{"compound": "Na2CoSe2", "space_group": "No. 72", "method": "r2SCAN and HSE06", "highest polar longitudinal optical phonon frequency [cm⁻¹]": 253}